[DFT (r2SCAN)] Ag3Zn intermetallic in #123: mean Bader charge (Ag) = -0.10 e, mean Bader charge (Zn) = 0.29 e
[r2SCAN+rVV10] KCmS2 in #166: mean Bader charge (K) = 0.80 e, mean Bader charge (Cm) = 1.86 e, mean Bader charge (S) = -1.33 e
[DFT (r2SCAN)] strontium palladium indium oxide Sr2PdInO6 in #14: mean Bader charge (Sr) = 1.63 e, mean Bader charge (Pd) = 1.62 e, mean Bader charge (In) = 1.98 e, mean Bader charge (O) = -1.14 e
[DFT (r2SCAN)] Ti4ON in #109: mean Bader charge (Ti) = 0.89 e, mean Bader charge (O) = -1.52 e, mean Bader charge (N) = -2.03 e
[DFT (r2SCAN)] YMg5Rh2 in Immm: mean Bader charge (Y) = 1.66 e, mean Bader charge (Mg) = 1.28 e, mean Bader charge (Rh) = -4.04 e
[DFT (r2SCAN)] Zr4AsN2S in #187: mean Bader charge (Zr) = 1.72 e, mean Bader charge (As) = -1.47 e, mean Bader charge (N) = -1.98 e, mean Bader charge (S) = -1.46 e
[DFT (r2SCAN)] Sc6Zn5In intermetallic in #71: mean Bader charge (Sc) = 1.43 e, mean Bader charge (Zn) = -1.41 e, mean Bader charge (In) = -1.53 e
[DFT (r2SCAN)] CaCu3Al2 intermetallic in #63: mean Bader charge (Ca) = 1.42 e, mean Bader charge (Cu) = -1.36 e, mean Bader charge (Al) = 1.33 e
[r2SCAN+U] bismuth copper fluoride BiCu2F6 in #2: mean Bader charge (Bi) = 2.28 e, mean Bader charge (Cu) = 1.13 e, mean Bader charge (F) = -0.76 e
[DFT (r2SCAN)] cesium potassium hydride CsKH4 in #1: mean Bader charge (Cs) = 0.78 e, mean Bader charge (K) = 0.81 e, mean Bader charge (H) = -0.40 e
[DFT (r2SCAN)] barium gold aluminum germanide BaAu4Al8Ge in #99: mean Bader charge (Ba) = 1.23 e, mean Bader charge (Au) = -3.38 e, mean Bader charge (Al) = 1.77 e, mean Bader charge (Ge) = -1.87 e
[DFT (r2SCAN)] LaCoPN in P4/nmm: mean Bader charge (La) = 1.75 e, mean Bader charge (Co) = 0.02 e, mean Bader charge (P) = 0.17 e, mean Bader charge (N) = -1.94 e